1. tetragonal CuCd2GaTe4 (space group I-42m): r2SCAN max. principal κL (300 K, BTE, r2SCAN) 4.51 W m⁻¹ K⁻¹